At the DFT-r2SCAN level, monoclinic Hg2STe2Zn [Cm] shows a unit cell volume of 356.1 Å³ and a number of formula units Z of 2. According to DFT-r2SCAN, rhombohedral Mn3O7Zn [R-3] has a unit cell volume (hexagonal axes) of 701.6 Å³ and a number of atoms in the cell of 66. At the SOGGA level, rhombohedral aluminum carbide shows a unit cell volume (hexagonal axes, Z = 3) of 240.3 Å³. At the GFN1-xTB (tight binding) level, monoclinic CNTi2 [Cm] shows a unit cell volume of 228.5 Å³, a number of formula units Z of 6 and a volume per atom of 9.519 Å³.